[r²SCAN] Ag2BiZnF8 [P2/m]: hole eff. mass (11° from ab-plane normal) = 4.5 m_e, hole effective mass along b = 8.8 m_e, effective hole mass along a direction 11° from the a axis = 20 m_e
[r²SCAN] SrAu2S4 [I41/a], at 300 K: median free path of the heat carriers = 120 nm, median speed of heat-carrying phonons = 2.0 km/s, median lifetime of heat-carrying phonons = 53 ps
[PBEsol+DMFT at 600 K with a fixed double counting] Ru₅Zr₂Si₃ [R3̄m], double counting: fixed, bands: pbesol, kelvin: 600: relative DMFT spectral weight of the magnetic ions at the poorer gap edge (taken as 0 for no gap or a gap set by a wide band) = 0.00 %
[r2SCAN+DMFT at 600 K with a fixed double counting] MnTh₂YC₃ [P4/mmm], double counting: fixed, bands: r2scan, kelvin: 600: relative DMFT spectral weight of the magnetic ions at the poorer gap edge (taken as 0 for no gap or a gap set by a wide band) = 0.00 %